Simulation summary

At the r2SCAN+U level, Mg2V2(PO4)2(OH)F (space group P-1) shows an atomic volume of 11.9 A^3/atom. At the HSE06 hybrid DFT level, CoO(SO4) (space group C2/c) shows a largest unsigned sphere-projected magnetic moment among cobalt sites of 2.32 μ_B. At the r2SCAN meta-GGA level, Ag2ZrS3 (space group Cc) shows an energy above the convex hull of 56 meV atom⁻¹, a cohesive energy of the solid of 4.29 eV/atom and a crystallographic density D_x of 5.54 g/cc. At the WC level, SrGaTaO5 (space group C2/c) (remark: doubtful: it includes the strain energy of another functional's geometry) shows a formation energy per atom of -2.81 eV/atom.